First-principles data

## Ba2GaSb2 in Ibam
r²SCAN+rVV10 results
mean Bader basin volume V_Bader of Ba: 30.8 Å^3
mean Bader basin volume V_Bader of Ga: 20.1 Å^3
mean Bader basin volume V_Bader of Sb: 49.7 Å^3

## Mg2BN2Cl in Pbca
r2SCAN results
mean Bader basin volume V_Bader of Mg: 5.6 Å^3
mean Bader basin volume V_Bader of B: 2.9 Å^3
mean Bader basin volume V_Bader of N: 21.1 Å^3
mean Bader basin volume V_Bader of Cl: 29.3 Å^3

## SrLa3Ru in Cmmm
r2SCAN results
mean Bader basin volume V_Bader of Sr: 31.7 Å^3
mean Bader basin volume V_Bader of La: 41.2 Å^3
mean Bader basin volume V_Bader of Ru: 34.7 Å^3

## MgZr2Pd3 in P4/mmm
r2SCAN results
mean Bader basin volume V_Bader of Mg: 5.9 Å^3
mean Bader basin volume V_Bader of Zr: 14.2 Å^3
mean Bader basin volume V_Bader of Pd: 24.1 Å^3

## Ca2Au3InAl4 in P-4m2
r2SCAN results
mean Bader basin volume V_Bader of Ca: 14.6 Å^3
mean Bader basin volume V_Bader of Au: 35.9 Å^3
mean Bader basin volume V_Bader of In: 26.5 Å^3
mean Bader basin volume V_Bader of Al: 11.0 Å^3

## SrNi2Al9 in I41/amd
r2SCAN results
mean Bader basin volume V_Bader of Sr: 18.2 Å^3
mean Bader basin volume V_Bader of Ni: 23.6 Å^3
mean Bader basin volume V_Bader of Al: 14.5 Å^3

## CaPd2Si3 in C2/m
r2SCAN results
mean Bader basin volume V_Bader of Ca: 13.0 Å^3
mean Bader basin volume V_Bader of Pd: 20.0 Å^3
mean Bader basin volume V_Bader of Si: 15.9 Å^3

## ZnGaSn in I4mm
r2SCAN results
mean Bader basin volume V_Bader of Zn: 16.6 Å^3
mean Bader basin volume V_Bader of Ga: 19.2 Å^3
mean Bader basin volume V_Bader of Sn: 24.7 Å^3

## YPdZn in Cmcm
r2SCAN results
mean Bader basin volume V_Bader of Y: 16.0 Å^3
mean Bader basin volume V_Bader of Pd: 24.6 Å^3
mean Bader basin volume V_Bader of Zn: 17.6 Å^3

## Ca4AsNSe in I4mm
r2SCAN results
mean Bader basin volume V_Bader of Ca: 14.2 Å^3
mean Bader basin volume V_Bader of As: 45.5 Å^3
mean Bader basin volume V_Bader of N: 18.2 Å^3
mean Bader basin volume V_Bader of Se: 42.1 Å^3

## Na3EuBr6 in R3
r²SCAN+rVV10 results
mean Bader basin volume V_Bader of Na: 9.6 Å^3
mean Bader basin volume V_Bader of Eu: 18.2 Å^3
mean Bader basin volume V_Bader of Br: 42.5 Å^3

## W3Mo3Al2 in R32
r2SCAN results
mean Bader basin volume V_Bader of W: 19.2 Å^3
mean Bader basin volume V_Bader of Mo: 16.6 Å^3
mean Bader basin volume V_Bader of Al: 7.3 Å^3